{"compound": "Mo3FeNi2N", "space_group": "Fd-3m, #227", "method": "r2SCAN", "density [g/cm³]": 9.38, "energy above competing phases [meV/atom]": 38, "cohesive energy [eV/atom]": 5.29, "states at Fermi level [per eV per atom]": 0.78}
{"compound": "Sr3TaAs3O", "space_group": "Pnma, #62", "method": "r2SCAN+rVV10 and r2SCAN", "electron Frohlich coupling": 1.24, "electron polaron binding [meV]": 31, "electron polaron mass [m_e]": 0.75, "hole Frohlich coupling": 1.61, "hole polaron binding [meV]": 41, "hole polaron mass [m_e]": 1.3}
{"compound": "Fe5Zn2B2", "space_group": "Cmce, #64", "method": "r2SCAN", "mean Bader basin volume (Fe) [Å³]": 10.6, "mean Bader basin volume (Zn) [Å³]": 13.9, "mean Bader basin volume (B) [Å³]": 7.8}
{"compound": "α-Ta(111)/monoclinic In6S7(001) interface", "method": "r2SCAN+rVV10", "shortest distance across [Å]": 2.39, "interface dipole [eV]": -0.97}
{"compound": "SrIn2Se2", "space_group": "R-3m, #166", "method": "r2SCAN+rVV10", "shear modulus [GPa]": 22, "Young's modulus [GPa]": 56}
{"compound": "KPbMnCl6", "space_group": "C2/c, #15", "method": "HSE06", "calculated least direct gap [eV]": 1.68, "calculated band gap with spin-orbit coupling [eV]": 1.67}
{"compound": "PmDyV2O8", "space_group": "I-4m2, #119", "method": "HSE06", "remark": "4f levels left out", "calculated band gap [eV]": 4.50}
{"compound": "CsSbH2Cl8", "space_group": "P-1, #2", "system": "Ba at the Cs position (BaCs)", "method": "r2SCAN+rVV10 with HSE06 band edges", "remark": "further charges may be stable", "unpaired electrons (charge +1)": 0.00, "unpaired electrons (charge 0)": 1}
{"compound": "SnPbSeTe", "space_group": "R3m, #160", "method": "HSE06", "calculated band gap [eV]": 0.40}
{"compound": "orthorhombic YF3(010) with an α-W(110) overlayer", "method": "r2SCAN+rVV10 with HSE06 band edges", "remark": "this method failed a lab check: a barrier's change between two metals on one substrate", "electron barrier [eV]": 3.42, "hole barrier [eV]": 6.89}
{"compound": "C15 CaRh2", "method": "r2SCAN", "field gradient Vzz (Ca) [×10²¹ V/m²]": 0.00, "field gradient Vzz (Rh) [×10²¹ V/m²]": -0.04}
{"compound": "CrAu4", "space_group": "I4/m, #87", "method": "r2SCAN+SOC", "orbital moments (spins along c, Au) [μB]": 0.013, "orbital moments (spins along a, Au) [μB]": 0.006}
{"compound": "SrCaZn2Bi4", "space_group": "I4mm, #107", "method": "r2SCAN+rVV10", "states at the Fermi level [per eV per atom]": 0.17}
{"compound": "CaPdBN", "space_group": "P4/nmm", "system": "holes", "method": "HSE06+SOC", "Seebeck coefficient at 900 K (doping 1e+18 per cm³) [μV/K]": -21, "Seebeck coefficient at 900 K (doping 1e+19 per cm³) [μV/K]": -16, "Seebeck coefficient at 900 K (doping 1e+20 per cm³) [μV/K]": 37, "Seebeck coefficient at 900 K (doping 1e+21 per cm³) [μV/K]": 104}
{"compound": "Nb3Br8", "space_group": "P-3m1, #164", "method": "r2SCAN+rVV10", "nearest neighbours (Nb–Br) [Å]": 2.57}
{"compound": "Cs5K3I8", "space_group": "R-3m", "method": "r2SCAN+rVV10", "mean Bader basin volume (Cs) [Å³]": 41.7, "mean Bader basin volume (K) [Å³]": 24.3, "mean Bader basin volume (I) [Å³]": 64.2}
{"compound": "Al2GeO5", "space_group": "C2/c, #15", "method": "r2SCAN", "density [g/cm³]": 4.76, "energy above competing phases [meV/atom]": 29, "cohesive energy [eV/atom]": 5.89}
{"compound": "Rb2HPO4", "space_group": "P21", "method": "r2SCAN", "electron mass (at 15° from the normal to the bc plane) [m_e]": 0.51, "electron mass (across that direction) [m_e]": 0.48}
{"compound": "NaIrSe2", "space_group": "P-3m1, #164", "method": "LDA", "hole mass (harmonic mean over directions) [m_e]": 0.887}
{"compound": "cubic MgS(100)/orthorhombic BaAu2P4(111) interface", "method": "r2SCAN+rVV10", "work of separation [J/m²]": 0.61, "shortest distance across [Å]": 2.34, "interface dipole [eV]": -0.01}
{"compound": "Sr3Al3Ge2TaO14", "space_group": "P321, #150", "method": "r2SCAN", "electron effective mass [m_e]": 0.48}
{"compound": "TaMo3Ru10Co2", "space_group": "I4/mmm, #139", "system": "under 2.5 GPa pressure", "method": "PBEsol", "density of states within about 0.4 eV of the Fermi level [states/eV per atom]": 0.973}
{"compound": "La2Rh3PdGa4", "space_group": "P-4m2, #115", "method": "r2SCAN", "remark": "metallic, and in good metals electrons carry most of the heat", "bulk over shear modulus": 4.47, "longitudinal sound speed [km/s]": 4.32, "transverse sound speed [km/s]": 1.79, "mean sound speed [km/s]": 2.03, "Debye temperature [K]": 226, "minimum lattice thermal conductivity [W/(m K)]": 0.62}
{"compound": "Cs2TlCa2Cl7", "space_group": "I4/mmm", "method": "r2SCAN+rVV10", "electrons per atom (filled shells, Cs 5p)": 6.0, "band centre from the valence band top (filled shells, Cs 5p) [eV]": -5.98, "electrons per atom (filled shells, Tl 6s)": 2.0, "band centre from the valence band top (filled shells, Tl 6s) [eV]": -2.91, "electrons per atom (filled shells, Tl 6p)": 0.6, "electrons per atom (filled shells, Cl 3p)": 5.7}
{"compound": "(NH4)2SrFe(CN)6", "space_group": "P21/c, #14", "system": "n-type conduction", "method": "HSE06+SOC", "remark": "The electrons are so heavy that they may hop rather than move in bands, which the calculation assumes", "Seebeck coefficient at 300 K (doping 1e+18 per cm³) [μV/K]": -699, "Seebeck coefficient at 300 K (doping 1e+19 per cm³) [μV/K]": -501, "Seebeck coefficient at 300 K (doping 1e+20 per cm³) [μV/K]": -304, "Seebeck coefficient at 300 K (doping 1e+21 per cm³) [μV/K]": -111}
{"compound": "Gd2GeO5", "space_group": "Pnma, #62", "method": "r2SCAN", "electron density of states mass [m_e]": 0.42, "effective density of conduction states at 300 K [per cm³]": 6.9e+18, "distance to the next conduction band of its spin [eV]": 0.46, "distance to the conduction bottom of the other spin [eV]": 0.02, "hole mass [m_e]": 5.2, "hole density of states mass [m_e]": 5.3}
{"compound": "W2SiGe", "space_group": "Pmmm, #47", "method": "PET-OMAD-S (machine-learned potential)", "lowest optical phonon at the zone centre (negative if imaginary) [cm⁻¹]": -127.5}
{"compound": "Zn3In2Te6", "space_group": "R3, #146", "method": "r2SCAN+rVV10", "mean phonon frequency (Zn) [cm-1]": 132, "mean phonon frequency (In) [cm-1]": 118, "mean phonon frequency (Te) [cm-1]": 108}
{"compound": "SrAg5Al7", "space_group": "Imm2, #44", "method": "r2SCAN", "shear modulus [GPa]": 52.1, "Young's modulus [GPa]": 130, "Poisson ratio": 0.25, "density [g/cm³]": 5.76, "hydrostatic bulk modulus [GPa]": 86.8, "universal anisotropy index": 0.07}
{"compound": "CuInGeS4", "space_group": "I-4, #82", "system": "T/K = 600", "method": "r2SCAN", "cubic forces at classical thermal displacements percent of harmonic": 27, "four phonon percent of heat carrying phonons scattering": 28, "tunnelling percent of conductivity": 4}
{"compound": "RbMnMo2O8", "space_group": "C2/m", "method": "r2SCAN+U", "volume [Å³/atom]": 17.6}
{"compound": "Y6Ge3AsS2", "space_group": "C2/m", "method": "r2SCAN", "quadrupole coupling size (S) [MHz]": 2.03, "highest NQR line (S) [MHz]": 1.09}